formula	symmetry	system	method	result
Dy4Mg3Co2	P2/m	(100) surface plane	r²SCAN	E_vac − EF 2.98 eV
Mg14VSn	Amm2	-	r²SCAN	average V Bader charge -3.12 e; average Sn Bader charge -2.68 e
Hf2ZrPd4As4	Pm	-	r²SCAN	heat of formation -0.88 eV atom⁻¹
Cu3Si	P63/mmc	-	r²SCAN	unscreened plasma energy of the conduction electrons 6.70 eV; minimum principal-axis bare plasma energy ħω_p,min 5.94 eV; lowest-energy plasmon 16.57 eV; total solar absorptance of an opaque surface 40 %; visible light transmittance of a 10 nm film 45 %; spectral width of the hyperbolic regime 0.00 eV